Tl3InNp2Se6 (space group C2/m)
functional: r2SCAN+rVV10
E above hull: 41 meV per atom
cohesive energy per atom: 4.07 eV atom⁻¹
D(E_F): 0.04 per eV per atom
unrenormalized Sommerfeld coefficient γ_0: 1.1 mJ/(mol K²)
crystal density: 7.94 g/cc
ΔH_f (incl. SOC): -1.025 eV atom⁻¹

Co3Pt (space group Pmmn)
functional: r2SCAN
E above hull: 21 meV per atom
cohesive energy per atom: 5.06 eV atom⁻¹
D(E_F): 0.51 per eV per atom
unrenormalized Sommerfeld coefficient γ_0: 4.80 mJ/(mol K²)
crystal density: 12.87 g/cc
ΔH_f (incl. SOC): -0.092 eV atom⁻¹

La2Pd3Sn2 (space group C2/m)
functional: r2SCAN
E above hull: 83 meV per atom
cohesive energy per atom: 4.67 eV atom⁻¹
D(E_F): 0.39 per eV per atom
unrenormalized Sommerfeld coefficient γ_0: 6.44 mJ/(mol K²)
crystal density: 8.54 g/cc
ΔH_f (incl. SOC): -0.851 eV atom⁻¹

TiIrIn (space group C2/m)
functional: r2SCAN
E above hull: 79 meV per atom
cohesive energy per atom: 5.32 eV atom⁻¹
D(E_F): 0.58 per eV per atom
unrenormalized Sommerfeld coefficient γ_0: 4.14 mJ/(mol K²)
crystal density: 10.44 g/cc
ΔH_f (incl. SOC): -0.579 eV atom⁻¹

V6MgO15 (space group Cm, No. 8)
functional: r2SCAN
E above hull: 50 meV per atom
cohesive energy per atom: 5.85 eV atom⁻¹
D(E_F): 0.11 per eV per atom
unrenormalized Sommerfeld coefficient γ_0: 5.7 mJ/(mol K²)
crystal density: 3.68 g/cc

Ir2FeSr2 (space group Immm, No. 71)
functional: r2SCAN
E above hull: 77 meV per atom
cohesive energy per atom: 4.72 eV atom⁻¹
D(E_F): 0.47 per eV per atom
unrenormalized Sommerfeld coefficient γ_0: 5.55 mJ/(mol K²)
crystal density: 9.15 g/cc
ΔH_f (incl. SOC): -0.208 eV atom⁻¹

SrPdIn (space group P-62m)
functional: r2SCAN
E above hull: 32 meV per atom
cohesive energy per atom: 3.45 eV atom⁻¹
D(E_F): 0.64 per eV per atom
unrenormalized Sommerfeld coefficient γ_0: 4.56 mJ/(mol K²)
crystal density: 6.88 g/cc

ordered Mg0.5Zn0.5Ag (space group Fm-3m, No. 225)
functional: r2SCAN
E above hull: 4 meV per atom
cohesive energy per atom: 2.36 eV atom⁻¹
D(E_F): 0.25 per eV per atom
unrenormalized Sommerfeld coefficient γ_0: 1.20 mJ/(mol K²)
crystal density: 7.66 g/cc